Calculated properties

1. hexagonal CGeTiV (space group P-6m2, hexagonal): r²SCAN quadrupole coupling size (V) 0.254 MHz, highest NQR line (V) 0.054 MHz, field gradient Vzz (C) 0.02 ×10²¹ V/m²
2. tetragonal Mo4NbV (space group P4/mmm, tetragonal): r²SCAN quadrupole coupling size (V) 0.770 MHz, highest NQR line (V) 0.165 MHz